Simulation summary

crystal & symmetry & system & theory & remark & result \\
\hline
MnPt5Zn6 & Cmmm & - & DFT (r2SCAN) & - & heat of formation -0.6 eV atom⁻¹ \\
Cu3SbS4 & P-43m & - & DFT (r2SCAN) & - & 3d-projected electron count per Cu site in the occupied bands 9.7; normalized first moment of the occupied Cu 3d projected density of states about EF -2.26 eV; 5s-projected electron count per Sb site in the occupied bands 1.6; normalized first moment of the occupied Sb 5s projected density of states about EF -10.69 eV; 5p-projected electron count per Sb site in the occupied bands 2.4; 3p-projected electron count per S site in the occupied bands 4.8 \\
Fe2HfSb & P63/mmc & - & DFT (r2SCAN) & - & plasma frequency 2.57 eV; root-mean-square Fermi velocity 2.76 ×10⁵ m/s; ρ0λ product 22.0 ×10⁻¹⁶ Ω m²; minimum plasma energy ħω_p 1.55 eV; largest principal plasma frequency 2.96 eV; best-axis ρλ 17.1 ×10⁻¹⁶ Ω m² \\
K2CoP4O12 & Cc & - & r2SCAN+U & - & effective density of states for holes at T = 300 K 3.9e+20 per cm³; separation of the two highest valence bands in the VBM spin channel 0.00 eV; absolute VBM↑–VBM↓ separation 0.57 eV \\
PaCuP2 & I4/mmm & - & DFT (r2SCAN) & - & EFG tensor eigenvalue Vzz for Cu -0.86 ×10²¹ V/m²; asymmetry parameter η of the Cu EFG tensor 0.00; Cu quadrupolar coupling constant CQ (absolute value) 4.55 MHz; frequency of the uppermost Cu NQR line 2.28 MHz \\
Mg2RhAu4 & I4/mmm & - & DFT (r2SCAN) & metallic, and in good metals electrons carry most of the heat & electronic thermal conductivity κe at 300 K estimated using the Wiedemann-Franz law 57 W m⁻¹ K⁻¹; Pugh ratio (K/G) 2.39; longitudinal speed of sound 3.91 km/s; shear-wave speed cs 2.02 km/s; Debye sound velocity vD 2.27 km/s; TD 257 K; minimum lattice thermal conductivity κ_min 0.64 W m⁻¹ K⁻¹ \\
YCuSn & Pnma & - & DFT (r2SCAN) & - & theoretical band gap 0.0 eV \\
SnGe4SeTe4 & I4/mmm & - & hybrid DFT (HSE06) & - & theoretical direct band gap 0.424 eV \\
CsAg2NbCl8 & P-1 & - & r2SCAN + SOC & - & valence-band spin-splitting energy 0.00 meV; α (VB spin splitting) 0.00 eV Å; magnitude of the conduction-band spin splitting 0.00 meV; spin-splitting coefficient α for conduction electrons 0.00 eV Å \\
CrZrSbO6 & P42nm & T/K = 600 & r2SCAN+U & - & κL along a in a single 100 nm grain 5.6 W m⁻¹ K⁻¹; κL along b in a single 100 nm grain 5.6 W m⁻¹ K⁻¹; lattice thermal conductivity along the c axis within a single 100 nm grain 5.4 W m⁻¹ K⁻¹ \\
ScAs3O9 & Cc & n-type conduction & r2SCAN + SOC & - & Seebeck coefficient S at T = 900 K and doping concentration 1e+18 cm⁻³ -580 μV/K; Seebeck coefficient S at T = 900 K and doping concentration 1e+19 cm⁻³ -382 μV/K; Seebeck coefficient S at T = 900 K and doping concentration 1e+20 cm⁻³ -194 μV/K; Seebeck coefficient S at T = 900 K and doping concentration 1e+21 cm⁻³ -44 μV/K \\
CaIn2P2(0001) grown on GaP(111)B & - & - & r2SCAN+rVV10 & - & work of separation W_sep 1.99 J m⁻²; shortest interatomic distance across the interface 2.48 angstrom; interface dipole -1.04 eV \\
Pd2ZrAl & P4/mmm & - & DFT (r2SCAN) & - & resistivity–mean free path product along the worst axis 18.0 ×10⁻¹⁶ Ω m²; spin polarization of the current 10 % \\
La3Pd4 & R-3 & (3-2-12) surface & r2SCAN+rVV10 & - & specific surface energy 1.2 J m⁻² \\
SmAsSe & P4/nmm & - & DFT (r2SCAN) & - & imaginary part of the interband dielectric function at 0.5 eV 5.6; imaginary part of the interband dielectric function at 0.75 eV 11; imaginary part of the interband dielectric function at 1 eV 15; imaginary part of the interband dielectric function at 1.25 eV 9.5; imaginary part of the interband dielectric function at 1.5 eV 5.6; imaginary part of the interband dielectric function at 2 eV 3.8 \\
BiIrS & P213 & - & r2SCAN with HSE06 band edges & - & p-type doping limit above the VBM -0.64 eV; n-type doping limit (E_CBM − EF) -0.11 eV \\
Au on a BeTe(001) substrate & - & - & DFT (r2SCAN) & - & areal energy density of the interface 0.784 J m⁻² \\
Mg6Bi2PN & Fm-3m & - & DFT (r2SCAN) & - & average net Bader charge per Mg atom 1.63 e; average net Bader charge per Bi atom -2.26 e; average net Bader charge per P atom -2.54 e; average net Bader charge per N atom -2.70 e \\
LiBiUS4 & Imma & - & hybrid DFT (HSE06) & - & theoretical smallest valence-to-conduction band separation at the same k-point 2.49 eV \\
KNd2CuS4 & Cmcm & T/K = 600 & DFT (r2SCAN) & - & κL along a 1.4 W m⁻¹ K⁻¹; phonon thermal conductivity along b 0.82 W m⁻¹ K⁻¹; c-axis phonon thermal conductivity kph 0.93 W m⁻¹ K⁻¹ \\
Te2S6 & P21/c & - & r2SCAN+rVV10 & - & net magnetization 0.0 μB per atom \\
BaYb(CN2)Cl2 & Cm & - & DFT (r2SCAN) & - & convex hull distance ΔE_hull 84 meV atom⁻¹; E_coh 5.14 eV atom⁻¹; mass per unit volume 4.68 g/cc; formation energy E_f calculated with spin–orbit coupling (SOC) -1.718 eV atom⁻¹ \\
BaZr2F10 & C2/c & F-site vacancy (V_F), 8f site at (0.15, 0.21, 0.07) & r2SCAN with HSE06 band edges & - & unpaired-electron count n_unp at a net charge of +1 0.00; unpaired-electron count n_unp at a net charge of 0 1; unpaired-electron count n_unp at a net charge of -1 0.00 \\
Sr2Cu3 & P-3m1 & - & r2SCAN+rVV10 & metallic, and in good metals electrons carry most of the heat & Pugh ratio (K/G) 2.19; longitudinal speed of sound 3.55 km/s; shear-wave speed cs 1.89 km/s; Debye sound velocity vD 2.11 km/s; TD 211 K; minimum lattice thermal conductivity κ_min 0.46 W m⁻¹ K⁻¹ \\